BaIr2P2 (space group I4/mmm) by r2SCAN meta-GGA -> ⟨ε2^inter⟩ (800–2500 nm) 8.5